DFT results

When holes in antifluorite Rb2Se (Fm-3m) is calculated with HSE06 with spin–orbit coupling (remark: The holes are so heavy that they may hop rather than move in bands, which the calculation assumes), the Seebeck coefficient at 600 K and a carrier concentration of 1e+18 cm⁻³ is 820 μV K⁻¹, the Seebeck coefficient at 600 K and a carrier concentration of 1e+19 cm⁻³ is 622 μV K⁻¹, the Seebeck coefficient at 600 K and a carrier concentration of 1e+20 cm⁻³ is 424 μV K⁻¹ and the Seebeck coefficient at 600 K and a carrier concentration of 1e+21 cm⁻³ is 228 μV K⁻¹. When CdZn₄Te₄Se (Imm2) is calculated with r2SCAN with spin–orbit coupling, the electrical conductivity per relaxation time σ/τ of the undoped material at 900 K is 0.00078 ×10¹⁸ per Ω m s. We ran r2SCAN meta-GGA on Cr substituting for Ag (site 2 of 2) in 4H-Ag (P63/mmc) (1 in 36) and found that its unit cell dimension a is 2.909 angstrom, its lattice parameter c is 9.446 angstrom, its doped-site bond distance d_avg, averaged over the 12 nearest neighbours is 2.896 angstrom and its volume change per atom is -0.090 %. We ran r2SCAN+rVV10 on Y₂C(0001) (R3̄m) grown on Se(101̄0) (P3₁21) (remark: this method failed a lab check: work of separation) and found that its W_sep is 3.36 J/m².